Within derived from a search for surface states (r2SCAN), CuGaTeS (Cc) (remark: may differ on a face or cut of like energy) is found to have a surface band gap as a percentage of the bulk gap at the semi-local level of 100 %.